We ran DFT-r2SCAN on Zr5S8 (No. 12) and found that its elastic constant C11 is 104 GPa, its elastic constant C12 is 42.8 GPa, its elastic constant C13 is 42.5 GPa, its elastic constant C22 is 135 GPa, its elastic constant C23 is 40.4 GPa and its elastic constant C33 is 139 GPa.
We ran DFT-r2SCAN on LaNiPtAl (R3m) (remark: metallic, and in good metals electrons carry most of the heat) and found that its electronic thermal conductivity from the Wiedemann–Franz law at 300 K is 35 W m⁻¹ K⁻¹, its B/G is 3.07, its longitudinal sound velocity is 3.98 km s⁻¹, its transverse wave speed c_T is 1.89 km s⁻¹, its Debye velocity is 2.13 km s⁻¹, its Debye temperature is 234 K and its minimal lattice thermal conductivity (k_min) is 0.59 W m⁻¹ K⁻¹.